Compound & Symmetry & Functional & Remark & Result \\
\hline
copper nickel silicide (Cu2NiSi) & P4/mmm & DFT-r2SCAN & - & distance to the convex hull 78 meV per atom; cohesion energy 4.45 eV per atom; DOS at E_F 0.43 per eV per atom; γ_band 4.04 mJ/(mol K²); volumetric mass density 7.96 g cm⁻³ \\
melt-quenched amorphous Al2O3-B2O3-CaO-SiO2 (27.2 mol% CaO, 24.8 mol% B2O3 and 12.8 mol% SiO2, balance Al2O3) & - & r2SCAN+rVV10 & a learned potential made the glass & vibrational entropy at 300 K 1.74 k_B per atom; zero-point energy (ZPE) 100 meV per atom \\